Computed values

Ba2SrTeO6 in R-3 was studied in r²SCAN, where its phonon frequency ω of the mode with the highest Raman intensity equals 727 1/cm, its Raman peak area percent (strongest line) equals 45, its Raman efficiency of the strongest peak equals 140 ×10⁻⁹ per cm per sr, its Raman efficiency summed over all modes equals 320 ×10⁻⁹ per cm per sr and its Tr(ε$_{∞}$)/3 equals 3.63.
Within HSE, lead zinc tungstate in I4/m (at 3 gigapascals) is found to have a theoretical direct band gap of 3.633 eV.
Within r²SCAN, Cu2MnTi3S8 in R-3m is found to have a single-crystal elastic constant C11 of 149 GPa, a single-crystal elastic constant C12 of 60.0 GPa, a single-crystal elastic constant C13 of 58.5 GPa, a single-crystal elastic constant C33 of 156 GPa, a single-crystal elastic constant C44 of 29.2 GPa and a single-crystal elastic constant C14 of 6.3 GPa.
Mo$_{8}$Sr$_{5}$Ba$_{3}$O$_{24}$ in P222 was studied in HSE, where its theoretical energy band gap equals 1.05 eV.